First-principles data

Formula  Space group  System  Method  Calculated bandgap energy [eV]  experimental value
AlPSe2S2  P222  -  DFT-HSE06  2.50  -
ZrPtS3Se  Cm  -  DFT-HSE06  1.07  -
BaSrGa4O8  P-31m  -  DFT-r2SCAN  3.49  -
Sr6PtTi5O18  C2/m  -  DFT-HSE06  3.29  -
NaSrYBr6  P-31c  -  DFT-HSE06  5.25  -
CuFeSi2N4  Pc  -  DFT-HSE06  1.99  -
C7H12AgN5S3  P-1  -  DFT-HSE06  4.57  -
SrRuO3  P63mc  at 5 GPa  PBEsol+DMFT  0.00  SrRuO3 (phase not stated) at ambient pressure: band gap 0 eV (metallic, no gap)